First-principles data

1. Zn2P2Se6 (R-3): r2SCAN+rVV10 electron band mass 0.21 m_0
2. BaSrPBr (R3m): vdW-DF2 electron band mass 0.27 m_0
3. alpha-CaZn2(PO4)2: DFT (r2SCAN) electron band mass 0.54 m_0
4. BaYCuTeSe2 (Cmcm): r2SCAN+rVV10 electron band mass 0.61 m_0